Simulation summary

r2SCAN meta-GGA gives CCaLa₂ (space group P3̄m1) a η of the EFG at C of 0.00.
r2SCAN meta-GGA gives FeNi₄S₄ (space group I4̄2m) a TMF of 725 K, a TCW of 725 K and an energy span of the magnon dispersion of 203 meV.
r2SCAN meta-GGA predicts that AlGa₈Zn₅ (space group I4̄) has a volume per atom of 17 Å³/atom.
r2SCAN meta-GGA gives Ba₃PdRh (space group P2₁/m) a saturation magnetization of 0.025 T and a Fermi-level spin polarization of 4 %.
r2SCAN meta-GGA predicts that LaZrPd2 (space group P4/mmm) has a free-carrier plasma energy without interband screening of 4.93 eV, a lowest of the three principal unscreened plasma energies of 3.86 eV, a lowest plasmon energy of 11.16 eV, a −ε′/ε″ (633 nm) of 0.06, a fraction of incident sunlight absorbed by an opaque specimen of 42 % and a luminous transmittance T_lum for a 10 nm thin film of 32 %.
r²SCAN+U predicts that CdO₁₄P₄V₂ (space group P1̄) (at T = 300 K) has a 50% thermal conductivity accumulation frequency of 102 1/cm and a 90% thermal conductivity accumulation frequency of 360 1/cm.
r2SCAN meta-GGA predicts that a BiNd₃Te₂(010) slab (space group Cmmm) (remark: on the Nd2BiTe side of (010), next to Nd) has a r2SCAN energy of H₂O fragments coadsorbed on neighboring sites of -0.69 eV.
DFT (PBE) gives C₅Mn₁₁W₆ (space group C2/m) a net spin moment of 0.1 μB/atom.
r2SCAN meta-GGA predicts that Ba₃LaO₉Rh₂ (space group P3̄m1) has a magnetic moment on the rhodium atom of 0.73 Bohr magnetons.
HSE06+BSE predicts that Al₂GaN₄Sc (space group P3m1) (+1% axial strain along [0001] at fixed cross-section) has a binding energy Eb of the lowest-energy direct exciton of 0.308 eV, an optical gap (lowest bright exciton) of 3.912 eV and an index of refraction n at a wavelength of 589 nm accounting for electron-hole attraction of 2.423.
r²SCAN + spin-orbit coupling gives p-type conduction in AsCdPSi (space group Cc) a peak thermoelectric power factor per relaxation time at 300 K of 22 ×10¹⁰ W/(m K² s), a peak thermoelectric power factor per relaxation time at 600 K of 48 ×10¹⁰ W/(m K² s) and a peak thermoelectric power factor per relaxation time at 900 K of 63 ×10¹⁰ W/(m K² s).
PBEsol+DMFT predicts that CMoNTi₃ (space group Amm2) has a largest persistent d-electron local moment in the paramagnet of 0.121 Bohr magnetons, a largest instantaneous d-electron local moment of 1.756 Bohr magnetons and a quasiparticle mass enhancement of 1.170.
r2SCAN meta-GGA predicts that Cu₃Zn₂ (space group C2/m) has a λ_dip (reflectance) of 490 nm and a minimum reflectance of the dip of 40 %.
r2SCAN meta-GGA gives Ba2PrSbO6 (space group R-3) a formation energy of -2.8 eV per atom.
r2SCAN meta-GGA predicts that AcHRuSi (space group P4/nmm) has a DOS at EF with SOC of 0.28 per eV per atom.
r²SCAN+rVV10 shifted to the HSE06 gap predicts that C₈H₂₂I₆N₂Sn₂ (space group C2/c) has a static index of refraction (electronic only) of 2.11, an ε_inf of 4.47, an optical constant n at 589 nm of 2.26, a zero-frequency electronic birefringence Δn(0) of 0.109, a birefringence (λ = 589 nm) of 0.193 and a reciprocal dispersive power of 8.6.